Simulation summary

DFT-r2SCAN run on La7O48Rb24Sb16Y [P-3m1] finished: conventional cell volume (Z = 1) = 2045 Å³
rVV10 run on Sn3S5Te [P31m] finished: unit cell volume (9 atoms) = 229.0 Å³
SOGGA11 run on ZnN4H8Cl2 [C2/m] (remark: doubtful: it relaxed to a cell whose proportions differ from the given one's by over 8%) finished: volume of the unit cell = 405.2 Å³, number of formula units Z = 2
WC run on CGe2Si [R3m] finished: volume of the conventional unit cell (hexagonal axes, Z = 6) = 392.4 Å³, volume per atom = 16.35 Å³